H migration by the interstitial mechanism in HfO2 (polar orthorhombic, charge +1) was studied in RPA+ on HSE06's orbitals (remark: this method missed its lab check), where its diffusion barrier along [0 0 1] equals 0.92 eV.